r2SCAN+U run on MgNiPdO₄ (Imma, #74) finished: hole effective mass along a = 0.72 m_e, hole effective mass along [010] = 35 m_e
r²SCAN run on Nb₂Ga (I4/mcm, #140) finished: plasma frequency ω_p = 3.82 eV, v_F,rms = 4.21 ×10⁵ m/s, resistivity–mean free path product (ρλ) = 14.5 ×10⁻¹⁶ Ω m², plasma frequency along the direction where it is lowest = 3.47 eV, largest principal plasma frequency = 4.44 eV, best-axis ρλ = 10.2 ×10⁻¹⁶ Ω m²
r²SCAN run on Sr3Pt4In4 (Immm), (121) surface finished: workfunction = 3.53 eV
r²SCAN run on RbBr₂F₁₁ (I4/mcm, #140) finished: ΔE_f = -1.31 eV/atom
r2SCAN+rVV10 run on ordered Cd₀.₅Zn₀.₅Te (Cm, #8) finished: calculated lowest direct energy gap with spin–orbit effects = 1.16 eV
r²SCAN run on Mn₅PdPt₄ (Pmmm, #47) finished: plasma frequency ω_p = 2.54 eV, v_F,rms = 6.51 ×10⁵ m/s, resistivity–mean free path product (ρλ) = 53.4 ×10⁻¹⁶ Ω m², plasma frequency along the direction where it is lowest = 2.28 eV, largest principal plasma frequency = 2.67 eV, best-axis ρλ = 46.3 ×10⁻¹⁶ Ω m²
HSE06+SOC run on perovskite LiNiH₃ finished: undoped Seebeck coefficient at 300 K in the density-of-states scattering model = -4 μV K⁻¹, undoped Seebeck coefficient at 600 K in the density-of-states scattering model = -5 μV K⁻¹, undoped Seebeck coefficient at 900 K in the density-of-states scattering model = -8 μV K⁻¹
r²SCAN run on MnTi₂S₄ (R3m, #160) finished: distance between the nearest manganese and sulfur atoms = 2.34 angstrom, distance between the nearest titanium and sulfur atoms = 2.41 angstrom